Simulation summary

According to G₀W₀@r2SCAN, ZrSeS (space group No. 156) (geometry optimized at the r²SCAN+rVV10 level) has a theoretical band gap of 1.57 eV. In experiments on ZrSeS (P-3m1), the band gap is 1.46 eV (single crystal, n-type, approximate).
At the r2SCAN+rVV10 level, the tetragonal AgGaS2(101)/monoclinic Ag2ZnSiS4(010) interface shows a work of interfacial separation of 0.423 J/m², a shortest distance across the interface of 2.34 Å and an interface dipole barrier of -0.0715 eV.
According to r2SCAN, klebelsbergite (Sb4O4(SO4)(OH)2) has an effective electron mass in the a direction of 1.0 m₀, a me* along c of 1.3 m₀ and a me* along b of 1.5 m₀.
According to SCAN+rVV10, TaWS3Se (space group No. 156) has a density of states within about 0.2 eV of the Fermi energy of 0.407 states/eV per atom.
According to r2SCAN, AgAsO2 (space group No. 5) has an energy of the nonpolar reference structure relative to the polar phase of 58.9 meV/atom.
According to r2SCAN, the (1 0 3) surface of Os2Al3 intermetallic (space group No. 139) (Al termination above Os) has a surface energy γ of 2.60 J/m².
According to r2SCAN, the (0 0 1) surface of PtAg8 intermetallic (space group No. 139) (6.0 Å thick) has a work function Φ of 4.38 eV.
According to rev-vdW-DF2, cinnabar (HgS) (space group No. 154) (+1.5% [0001] uniaxial strain) has an energy relative to the unstrained structure of 0.595 meV/atom and a uniaxial stress (+ tensile, − compressive) of 0.557 GPa.
At the PBEsol level, zirconium niobium antimonide (ZrNbSb) (space group No. 139) shows a crystal density of 8.23 g/cm³, an energy relative to competing phases of 18 meV/atom and a density of states at the Fermi level of 0.59 per eV per atom.
At the r2SCAN level, Y4FeAg intermetallic (space group No. 15) shows an Y 4d electron count per atom (filled states) of 2.1, an EF-referenced center of mass of the occupied Y 4d partial DOS of -1.29 eV, a Fe 3d electron count per atom (filled states) of 6.8, an EF-referenced center of mass of the occupied Fe 3d partial DOS of -2.19 eV, an Ag 4d electron count per atom (filled states) of 9.7 and an EF-referenced center of mass of the occupied Ag 4d partial DOS of -5.07 eV.
According to r2SCAN+U+rVV10, rubidium calcium vanadium bromide (RbCaVBr6) (space group No. 149) has an E_hull of 48 meV/atom and a crystal density of 3.44 g/cm³.
According to Boltzmann equation in the hybrid HSE06, CuCdAlTe3 (space group Cm) (temperature: 300) has an orientationally averaged κph at T = 300 K from the BTE with HSE06 force constants of 5.15 W m-1 K-1, a HSE06-BTE phonon thermal conductivity at 300 K, minimised over all directions of 4.76 W m-1 K-1, a κph anisotropy ratio (max/min, 300 K, HSE06-BTE) of 1.22, an average phonon linewidth as a percentage of frequency at 300 K from a BTE calculation at the HSE06 level of 1.54 % and a wave-like tunneling fraction of κL at 300 K from the Boltzmann transport equation with HSE06 of 1.05 %.
According to r2SCAN, sodium lanthanum indium fluoride (Na2LaInF8) (space group No. 47) has a r2SCAN-calculated gap in the absence of spin-orbit effects of 5.36 eV.
At the r2SCAN level, HfCo2SiC (space group No. 63) shows an average QTAIM atomic volume of Hf of 12.3 Å³, an average QTAIM atomic volume of Co of 11.6 Å³, an average QTAIM atomic volume of Si of 12.3 Å³ and an average QTAIM atomic volume of C of 11.3 Å³.
According to r2SCAN+rVV10, MnSn2S3 (space group Pnma) has a mh* along b of 0.18 m₀, a m*h,a of 0.25 m₀ and an effective hole mass along the crystallographic c axis of 3.0 m₀.
At the HSE06 level, a neutral O interstitial in MgLa2FeO6 (space group R-3) (40-atom cell, from the pure elements) (remark: doubtful: it includes the strain energy of another functional's geometry) shows a defect formation enthalpy ΔHf of 2.28 eV.